We ran a learned potential, Reuss's bound at 300 K, on a structure that the potential relaxed and DFT didn't on Sc8CAs6 (Fm-3m, no. 225) and found that its Reuss bulk modulus at 300 K by a learned potential is 84.4 GPa.